Simulation summary

| crystal | space group | system | method | result |
|---|---|---|---|---|
| CuO24P6Sb3 | R3 | T/K = 600 | r²SCAN | median free path (heat carriers) 4.1 nm; median speed (heat carriers) 2.8 km/s; median lifetime (heat carriers) 1.3 ps |
| C2MgO6Ra | R-3m | - | r2SCAN with spin–orbit coupling | r2SCAN gap with the coupling 4.85 eV |
| As3BaSn3 | R-3 | - | r2SCAN+rVV10 | mean Bader charge (Ba) 1.32 e; mean Bader charge (Sn) 0.54 e; mean Bader charge (As) -0.98 e |
| HfNZr | P2/m | - | SevenNet-l3i5 (machine-learned potential) | bulk modulus 186 GPa |